First-principles data

1. RaNiIO6 [P312]: r2SCAN electron density of states mass 2.4 m_e, effective density of conduction states at 300 K 9.3e+19 per cm³, distance to the next conduction band of its spin 2.26 eV, distance to the conduction bottom of the other spin 1.01 eV, hole mass 5.6 m_e, hole density of states mass 3.7 m_e
2. LiLu(CN2)2 [No. 60]: r2SCAN electron density of states mass 2.6 m_e, effective density of conduction states at 300 K 1e+20 per cm³, distance to the next conduction band 0.00 eV, hole mass 1.3 m_e, hole density of states mass 1.7 m_e, effective density of valence states at 300 K 5.7e+19 per cm³
3. LiY2NbO6 [No. 14]: r2SCAN electron density of states mass 1.4 m_e, effective density of conduction states at 300 K 4.1e+19 per cm³, distance to the next conduction band 0.15 eV, hole mass 4.2 m_e, hole density of states mass 10 m_e, effective density of valence states at 300 K 8.4e+20 per cm³
4. (XeF2)(N2O4) [P-1]: r2SCAN+rVV10 electron density of states mass 2.1 m_e, effective density of conduction states at 300 K 7.8e+19 per cm³, distance to the next conduction band 0.52 eV, hole mass 2.1 m_e, hole density of states mass 2.6 m_e, effective density of valence states at 300 K 1.1e+20 per cm³
5. ordered Sr0.5Ca1.5Sn [No. 26]: r2SCAN electron density of states mass 0.38 m_e, effective density of conduction states at 300 K 5.9e+18 per cm³, distance to the next conduction band 0.08 eV, hole mass 0.49 m_e, hole density of states mass 0.84 m_e, effective density of valence states at 300 K 1.9e+19 per cm³
6. CoFeCrO4 [No. 76]: r2SCAN+U electron density of states mass 10 m_e, effective density of conduction states at 300 K 8.4e+20 per cm³, distance to the next conduction band of its spin 0.00 eV, distance to the conduction bottom of the other spin 0.77 eV, hole mass 7.8 m_e, hole density of states mass 6.8 m_e
7. Na3In2GaO6 [No. 12]: r2SCAN electron density of states mass 0.31 m_e, effective density of conduction states at 300 K 4.3e+18 per cm³, distance to the next conduction band 3.75 eV, hole mass 3.3 m_e, hole density of states mass 17 m_e, effective density of valence states at 300 K 1.7e+21 per cm³
8. ZnAl2Te4 [No. 227]: r2SCAN+rVV10 electron density of states mass 1.2 m_e, effective density of conduction states at 300 K 3.4e+19 per cm³, distance to the next conduction band 0.00 eV, hole mass 0.41 m_e, hole density of states mass 3.0 m_e, effective density of valence states at 300 K 1.3e+20 per cm³
9. SrCa4O5 [C2/m]: r2SCAN electron density of states mass 1.2 m_e, effective density of conduction states at 300 K 3.5e+19 per cm³, distance to the next conduction band 1.54 eV, hole mass 1.5 m_e, hole density of states mass 3.4 m_e, effective density of valence states at 300 K 1.6e+20 per cm³
10. KZrF5·H2O [No. 14]: r2SCAN electron density of states mass 23 m_e, effective density of conduction states at 300 K 2.8e+21 per cm³, distance to the next conduction band 0.00 eV, hole mass 34 m_e, hole density of states mass 16 m_e, effective density of valence states at 300 K 1.7e+21 per cm³
11. UOCl4 [No. 87]: r2SCAN+rVV10 electron density of states mass 33 m_e, effective density of conduction states at 300 K 4.8e+21 per cm³, distance to the next conduction band 0.22 eV, hole mass 2.9 m_e, hole density of states mass 4.5 m_e, effective density of valence states at 300 K 2.4e+20 per cm³
12. BaZrTeO6 [P-31c]: r2SCAN electron density of states mass 0.97 m_e, effective density of conduction states at 300 K 2.4e+19 per cm³, distance to the next conduction band 0.00 eV, hole mass 3.4 m_e, hole density of states mass 4.5 m_e, effective density of valence states at 300 K 2.4e+20 per cm³
13. Na3Cr(PO4)2 [No. 12]: r2SCAN+U electron density of states mass 20 m_e, effective density of conduction states at 300 K 2.2e+21 per cm³, distance to the next conduction band of its spin 0.11 eV, hole mass 6.2 m_e, hole density of states mass 7.5 m_e, effective density of valence states at 300 K 5.1e+20 per cm³
14. RbCoO2 [I-42d]: r2SCAN+U electron density of states mass 2.2 m_e, effective density of conduction states at 300 K 8e+19 per cm³, distance to the next conduction band of its spin 0.73 eV, hole mass 7.1 m_e, hole density of states mass 5.9 m_e, effective density of valence states at 300 K 3.6e+20 per cm³
15. CoMnWO6 [No. 163]: r2SCAN+U electron density of states mass 2.5 m_e, effective density of conduction states at 300 K 1e+20 per cm³, distance to the next conduction band of its spin 0.03 eV, distance to the conduction bottom of the other spin 0.45 eV, hole mass 2.7 m_e, hole density of states mass 3.2 m_e
16. NiRhTaO6 [No. 102]: r2SCAN+U electron density of states mass 12 m_e, effective density of conduction states at 300 K 1e+21 per cm³, distance to the next conduction band of its spin 0.00 eV, hole mass 3.9 m_e, hole density of states mass 9.1 m_e, effective density of valence states at 300 K 6.9e+20 per cm³
17. K3GdSi2O7 [No. 193]: r2SCAN electron density of states mass 0.55 m_e, effective density of conduction states at 300 K 1e+19 per cm³, distance to the next conduction band of its spin 0.29 eV, distance to the conduction bottom of the other spin 0.01 eV, hole mass 2.7 m_e, hole density of states mass 2.3 m_e
18. KHgBe2F8 [No. 12]: r2SCAN electron density of states mass 13 m_e, effective density of conduction states at 300 K 1.2e+21 per cm³, distance to the next conduction band of its spin 4.56 eV, hole mass 11 m_e, hole density of states mass 11 m_e, effective density of valence states at 300 K 9.1e+20 per cm³
19. NaTl2YCl6 [R-3]: r2SCAN+rVV10 electron density of states mass 0.78 m_e, effective density of conduction states at 300 K 1.7e+19 per cm³, distance to the next conduction band 0.47 eV, hole mass 3.3 m_e, hole density of states mass 5.1 m_e, effective density of valence states at 300 K 2.9e+20 per cm³
20. ZnCrP2O7 [No. 14]: r2SCAN+U electron density of states mass 14 m_e, effective density of conduction states at 300 K 1.3e+21 per cm³, distance to the next conduction band of its spin 0.00 eV, hole mass 17 m_e, hole density of states mass 17 m_e, effective density of valence states at 300 K 1.7e+21 per cm³
21. C22H30N4O12Zn3 [No. 2]: r2SCAN+rVV10 electron density of states mass 14 m_e, effective density of conduction states at 300 K 1.4e+21 per cm³, distance to the next conduction band 1.99 eV, hole mass 8.6 m_e, hole density of states mass 9.6 m_e, effective density of valence states at 300 K 7.5e+20 per cm³
22. K2NpTe3 [No. 12]: r2SCAN+rVV10 electron density of states mass 16 m_e, effective density of conduction states at 300 K 1.6e+21 per cm³, distance to the next conduction band of its spin 0.02 eV, hole mass 5.4 m_e, hole density of states mass 11 m_e, effective density of valence states at 300 K 8.6e+20 per cm³
23. Ba2FeUO6 [No. 225]: r2SCAN+U electron density of states mass 8.6 m_e, effective density of conduction states at 300 K 6.4e+20 per cm³, distance to the next conduction band of its spin 0.00 eV, distance to the conduction bottom of the other spin 1.03 eV, hole density of states mass 34 m_e, effective density of valence states at 300 K 4.9e+21 per cm³
24. Fr2KGa9 [I-4m2]: r2SCAN electron density of states mass 0.50 m_e, effective density of conduction states at 300 K 8.9e+18 per cm³, distance to the next conduction band 0.51 eV, hole mass 0.25 m_e, hole density of states mass 1.4 m_e, effective density of valence states at 300 K 4e+19 per cm³
25. BiMn2O5 [Pbam]: r2SCAN+U electron density of states mass 5.8 m_e, effective density of conduction states at 300 K 3.5e+20 per cm³, distance to the next conduction band of its spin 0.00 eV, hole mass 3.2 m_e, hole density of states mass 3.9 m_e, effective density of valence states at 300 K 1.9e+20 per cm³
26. Cs2SrV4O12 [P4/mmm]: r2SCAN electron density of states mass 2.8 m_e, effective density of conduction states at 300 K 1.2e+20 per cm³, distance to the next conduction band 0.05 eV, hole mass 3.6 m_e, hole density of states mass 3.5 m_e, effective density of valence states at 300 K 1.6e+20 per cm³
27. NaOH·4H2O [No. 5]: r2SCAN+rVV10 electron density of states mass 0.53 m_e, effective density of conduction states at 300 K 9.7e+18 per cm³, distance to the next conduction band 2.17 eV, hole mass 9.8 m_e, hole density of states mass 15 m_e, effective density of valence states at 300 K 1.4e+21 per cm³
28. C11H14AuCl4NOS [P-1]: r2SCAN+rVV10 electron density of states mass 12 m_e, effective density of conduction states at 300 K 1e+21 per cm³, distance to the next conduction band 0.07 eV, hole mass 45 m_e, hole density of states mass 13 m_e, effective density of valence states at 300 K 1.2e+21 per cm³
29. NaH5P2O6 [No. 9]: r2SCAN electron density of states mass 1.7 m_e, effective density of conduction states at 300 K 5.4e+19 per cm³, distance to the next conduction band 0.02 eV, hole mass 4.2 m_e, hole density of states mass 3.5 m_e, effective density of valence states at 300 K 1.7e+20 per cm³
30. Rb2SrV3F12 [No. 12]: r2SCAN+U electron density of states mass 7.0 m_e, effective density of conduction states at 300 K 4.6e+20 per cm³, distance to the next conduction band of its spin 0.00 eV, distance to the conduction bottom of the other spin 1.79 eV, hole mass 7.6 m_e, hole density of states mass 5.8 m_e
31. β-ReCl4 [No. 13]: r2SCAN+rVV10 electron density of states mass 16 m_e, effective density of conduction states at 300 K 1.5e+21 per cm³, distance to the next conduction band of its spin 0.00 eV, hole mass 11 m_e, hole density of states mass 16 m_e, effective density of valence states at 300 K 1.6e+21 per cm³
32. Ag2SiF6 [No. 12]: r2SCAN electron density of states mass 0.56 m_e, effective density of conduction states at 300 K 1.1e+19 per cm³, distance to the next conduction band 3.62 eV, hole mass 12 m_e, hole density of states mass 11 m_e, effective density of valence states at 300 K 9.2e+20 per cm³